Computed values

Crystal, Space group, Case, Method, Result
Cd2Ge2P3As, #5, -, PBEsol, electron effective mass 0.05 m_0
CaSc2Te4, #10, holes in the valence band, HSE06 + spin-orbit coupling, "(PF/τ)_max (300 K, abs(S) ≥ 100 μV/K) 2.4 ×10¹⁰ W/(m K² s); (PF/τ)_max (600 K, abs(S) ≥ 100 μV/K) 9.7 ×10¹⁰ W/(m K² s)"